First-principles data

BaSnO2 (space group Cmc21, #36); LDA; unit-cell volume: 290.2 Å³; number of formula units Z: 4